Simulation summary

Calculations on Li2SbAsO6 (R3, No. 146) with r2SCAN+rVV10 yield a unit-cell volume (hexagonal axes, Z = 3) of 306.6 Å³ and a volume per atom of 10.22 Å³.